cesium perchlorate (CsClO4) in F-43m, No. 216 | a learned potential, harmonic, at constant volume, on a structure that the potential relaxed and DFT didn't | harmonic phonon heat capacity at 298 K calculated with a machine-learned potential: 102.0 J/(mol K) [experiment: CsClO4 (Pnma): heat capacity = 108.3 J/(mol K) (298 K)]
TaNb2WO6 in R3 | PBEsol+DMFT | linear specific heat coefficient γ: 16.30 mJ/(mol K²)
CV2 in P-3m1, No. 164 | PBEsol+DMFT | linear specific heat coefficient γ: 3.102 mJ/(mol K²) [experiment: VC0.5 (alloy, orthorhombic, Pbcn): Sommerfeld coefficient = 2.27 mJ/(mol K²)]
ScGeTe3 in P2_1/m, No. 11 | r²SCAN+rVV10 | hull distance: 72 meV/atom | E_coh per atom: 3.83 eV per atom | DOS at the Fermi level: 0.37 per eV per atom | bare Sommerfeld coefficient: 4.35 mJ/(mol K²) | calculated density: 5.60 g/cm^3 | spin-orbit-corrected formation energy per atom: -0.677 eV per atom